Simulation summary

With r²SCAN, we obtain for Ga8Ir3Dy3 in Immm a PDOS(E_F) of dysprosium 5d orbitals per eV per atom of Dy of 0.54, a PDOS(E_F) of iridium 5d orbitals per eV per atom of Ir of 0.50, a PDOS(E_F) of gallium 4s orbitals per eV per atom of Ga of 0.029 and a PDOS(E_F) of gallium 4p orbitals per eV per atom of Ga of 0.29. With r²SCAN, we obtain for AgCuHgSnS4 in I-4 a linear strain along a (%) per 1% increase in volume of 0.30 and a % change in c per 1% change in cell volume of 0.39. With DSH+SOC, we obtain for Pb2KCsO3 in C2 a calculated energy band gap of 2.63 eV. With r2SCAN+U, we obtain for CoZnSi2O6 in C2/c (for T = 300 K) a median mean free path of heat-carrying phonons of 35 nm, a thermal-conductivity-weighted median phonon group velocity of 3.4 km/s and a median τ_ph (heat carriers) of 9.3 ps.